First-principles data

Crystal; Symmetry; Theory; Result
Zn₃CdSe₂Te₂; No. 156; PET-OMat-S+D3(BJ) (machine-learned potential); "cell volume 215.3 Å³; number of formula units Z 1"
hcp Ru; P63/mmc; GFN1-xTB (tight binding); "cell volume (2 atoms) 28.11 Å³; volume per atom 14.05 Å³"